crystal & space group & system & method & result \\
\hline
C17H13CoN2Se2 & P-1 & - & r²SCAN+rVV10 & Co-site V$_{zz}$ 11.6 ×10²¹ V/m²; asymmetry parameter of the electric field gradient at Co 0.18; Co quadrupolar coupling magnitude 118 MHz; highest NQR transition frequency for Co 25.2 MHz \\
Y$_3$GaS$_6$ (yttrium gallium sulfide) & Cmc2$_1$, No. 36 & S$_\text{Ga}$ defect & r²SCAN with HSE06 band edges & number of unpaired spins in charge state +3 0.00; number of unpaired spins in charge state +2 1; number of unpaired spins in charge state +1 0.00; number of unpaired spins in charge state 0 1; number of unpaired spins in charge state -1 0.00; number of unpaired spins in charge state -3 0.00 \\
Ag$_4$Au$_3$Sn$_2$ intermetallic & C2/m, No. 12 & - & r²SCAN & absorptive part of the interband relative permittivity at 3 eV 7.3; absorptive part of the interband relative permittivity at 5 eV 4.2 \\
MgCd$_4$S$_5$ (magnesium cadmium sulfide) & R3m, No. 160 & holes in the valence band & r²SCAN + SOC & S at carrier concentration 1e+18 cm⁻³ and T = 300 K 567 uV/K; S at carrier concentration 1e+19 cm⁻³ and T = 300 K 369 uV/K; S at carrier concentration 1e+20 cm⁻³ and T = 300 K 178 uV/K; S at carrier concentration 1e+21 cm⁻³ and T = 300 K 60 uV/K \\
LiPuOTe & P4/nmm & - & r²SCAN & m$_e$* in the ab plane 2.7 m0; electron effective mass along the c axis 31 m0 \\
SrCdOSe & P6$_3$mc, No. 186 & - & r²SCAN shifted to the HSE06 gap & refractive index perpendicular to the c axis at 589 nm 2.36; c-axis refractive index at 589 nm 2.25 \\
MgF$_2$(110) on ZrS$_2$(0001) & - & - & r²SCAN+rVV10 with HSE06 band edges & ΔE$_v$ (film relative to the substrate) -4.68 eV; ΔE$_c$ (film relative to the substrate) 3.28 eV \\
Cs2PbNiBr6 & Fm-3m & - & r²SCAN+U+rVV10 & E above hull 34 meV atom⁻¹; ρ$_{calc}$ 5.02 g/cc; formation energy E$_f$ calculated with spin–orbit coupling (SOC) -1.317 eV per atom \\
Zr4IrAl & I422 & - & r²SCAN & DOS at the Fermi level 0.78 per eV per atom \\
beta-Cu$_5$O$_2$(SeO$_3$)$_2$Cl$_2$ & - & - & r²SCAN & elastic modulus c$_{11}$ 63.9 GPa; elastic modulus c$_{12}$ 29.0 GPa; elastic modulus c$_{13}$ 36.1 GPa; elastic modulus c$_{22}$ 37.8 GPa; elastic modulus c$_{23}$ 25.7 GPa; elastic modulus c$_{33}$ 92.6 GPa \\
C$_{17}$H$_{19}$NO$_3$ & P2$_1$, No. 4 & - & r²SCAN+rVV10 & electron effective mass along a 15 m0; conduction-band effective mass along b 21 m0 \\
WMo3Te2Se6 & P-6m2 & - & r²SCAN+rVV10 & F$_{vib}$ including zero-point energy at 50 K 35 meV atom⁻¹; F$_{vib}$ including zero-point energy at 100 K 31 meV atom⁻¹; F$_{vib}$ including zero-point energy at 200 K 15 meV atom⁻¹; F$_{vib}$ including zero-point energy at 298 K -12 meV atom⁻¹; F$_{vib}$ including zero-point energy at 600 K -138 meV atom⁻¹; F$_{vib}$ including zero-point energy at 1000 K -363 meV atom⁻¹ \\
ilmenite-type zinc tin trioxide & - & N$_\text{O}$ defect, optimal growth conditions for forming the defect & r²SCAN with HSE06 band edges & ΔE$_f$(q = +3) with the Fermi energy at the VBM 0.06 eV; ΔE$_f$(q = +2) with the Fermi energy at the VBM 1.05 eV; ΔE$_f$(q = +1) with the Fermi energy at the VBM 1.74 eV; ΔE$_f$(q = 0) with the Fermi energy at the VBM 2.87 eV; ΔE$_f$(q = -1) with the Fermi energy at the VBM 5.16 eV \\
RbLiUBr$_5$ (rubidium lithium uranium bromide) & C2/c, No. 15 & - & r²SCAN+U & magnetization 0.12 T \\
Cu3Ir4O12 & Im-3 & - & r²SCAN+U & CIELAB lightness L* 55; a* (CIELAB colour) -9; CIELAB b* -5; CIELAB chroma C* 10 \\
HfTi$_5$Sn$_3$ intermetallic & P6$_3$/mcm, No. 193 & - & r²SCAN & hafnium 5d density of states at the Fermi energy per eV per hafnium atom 0.14; titanium 3d density of states at the Fermi energy per eV per titanium atom 0.13; tin 5s density of states at the Fermi energy per eV per tin atom 0.002; tin 5p density of states at the Fermi energy per eV per tin atom 0.015 \\